Calculated properties

* triclinic CuZn2(PO4)2 in P-1: DFT (r2SCAN) energy offset ΔE to the next same-spin valence band 0.29 eV